PET-OMat-S (machine-learned potential) predicts that FeCo2Pd in P4mm has a unit cell volume (4 atoms) of 49.31 Å³. PET-OMat-S (machine-learned potential) predicts that MgFeO$_{2}$ in Pmmm (remark: doubtful: this method may have relaxed the cell to another structure than the given one) has a cell volume of 40.58 Å³ and a number of atoms in the cell of 4. vdW-DF-cx predicts that Sc$_{6}$MgCdC$_{2}$ in Fm-3m has a cell volume of 753.8 Å³ and a number of formula units Z of 4. PET-MAD-S 1.6 (machine-learned potential) predicts that In$_{4}$GaPSb$_{4}$ in R3m has a unit-cell volume (hexagonal axes) of 954.7 Å³, a number of atoms in the cell of 30 and a volume per atom of 31.82 Å³. DFT (r2SCAN) gives LiCaAs in Pnma a unit cell volume (12 atoms) of 245.6 Å³. DFT (r2SCAN) gives alpha-germanium a unit cell volume of 182.7 Å³ and a number of atoms in the cell of 8. WC predicts that ordered Sn$_{0.5}$Ge$_{0.5}$ in P3m1 has a unit-cell volume of 228.7 Å³ and a number of atoms in the cell of 8. DFT (r2SCAN) predicts that Na$_{2}$CuHgF$_{7}$ in Imma has a volume of the unit cell (44 atoms) of 581.7 Å³. GFN1-xTB (tight binding) predicts that Ga$_{6}$NP$_{5}$ in C222 has a volume of the conventional unit cell of 500.0 Å³ and a number of atoms in the cell of 24. DFT (PBEsol) gives Nb2AlC MAX phase in P63/mmc a volume of the unit cell (8 atoms) of 114.2 Å³. r²SCANh predicts that LiLuMo$_{2}$O$_{8}$ in C2/m has a unit cell volume (Z = 2) of 345.8 Å³ and a volume per atom of 14.41 Å³. optPBE-vdW predicts that AuZn$_{2}$AlTe$_{4}$ in I-42m has a volume of the unit cell (Z = 2) of 489.6 Å³. DFT (PBEsol) predicts that NbCu in I41/amd has a cell volume V (8 atoms) of 117.2 Å³ and a volume per atom of 14.65 Å³. r²SCAN+rVV10 gives K$_{2}$SrPaS$_{4}$ in P2/m a volume of the unit cell (Z = 1) of 223.0 Å³. hybrid DFT (HSE06) predicts that KBiO$_{2}$ in C2/c has a cell volume (16 atoms) of 315.4 Å³ and a volume per atom of 19.71 Å³. DFT (PBEsol) gives L10 NiPt in P4/mmm a unit-cell volume (Z = 1) of 25.63 Å³. PBE+D3(BJ) gives Sb$_{2}$Se$_{2}$Te in R-3m a cell volume (hexagonal axes, Z = 3) of 416.1 Å³. HSEsol gives Hg2GeSe4 in I-42m a unit cell volume of 385.8 Å³, a number of atoms in the cell of 14 and a volume per atom of 27.56 Å³. DFT (r2SCAN) gives potassium sulfocyanide in Pbcm a cell volume of 334.7 Å³ and a number of formula units Z of 4. PET-OMat-S (machine-learned potential) predicts that Zn$_{3}$S$_{2}$Se in P6$_{3}$mc has a unit cell volume of 256.0 Å³, a number of atoms in the cell of 12 and a volume per atom of 21.33 Å³. PBE0 gives LaB6 in Pm-3m a unit cell volume of 70.91 Å³ and a number of formula units Z of 1. DFT-LDA gives NaAg$_{2}$PoF in P4/mmm a volume of the unit cell (Z = 1) of 95.33 Å³ and a volume per atom of 19.07 Å³. hybrid DFT (HSE06) predicts that Fe2Co2Pd4As3P in Fmm2 has a cell volume of 634.6 Å³ and a number of formula units Z of 4. rev-vdW-DF2 predicts that SnMoSe$_{4}$ in P2/m has a volume of the conventional unit cell of 141.0 Å³, a number of atoms in the cell of 6 and a volume per atom of 23.49 Å³. DFT (r2SCAN) predicts that La5Pt2O12 in C2/m has a unit-cell volume (38 atoms) of 587.5 Å³. PET-OMAD-S (machine-learned potential) gives Ga$_{3}$NAs$_{2}$ in P3m1 a cell volume V (Z = 1) of 112.1 Å³. DFT (r2SCAN) gives Sc$_{3}$Pd$_{2}$Mg in P4/mmm a conventional cell volume of 117.1 Å³, a number of atoms in the cell of 6 and a volume per atom of 19.51 Å³. DFT (r2SCAN) gives ordered Ge$_{0.25}$Si$_{0.75}$ in P3m1 a unit cell volume of 82.94 Å³ and a number of atoms in the cell of 4. DFT (r2SCAN) gives Fe$_{2}$Pd$_{4}$CuPt in Cmmm a volume of the conventional unit cell (16 atoms) of 224.8 Å³. r²SCAN+D3(BJ) gives SiCl$_{3}$ in R-3 a conventional cell volume (hexagonal axes) of 678.7 Å³, a number of formula units Z of 6 and a volume per atom of 28.28 Å³. DFT (r2SCAN) gives AlRhZrO$_{5}$ in Pc a volume of the unit cell of 645.8 Å³ and a number of formula units Z of 8. DFT (PBEsol) gives Y$_{2}$ScBN$_{4}$ in P2/m a unit cell volume (8 atoms) of 95.35 Å³.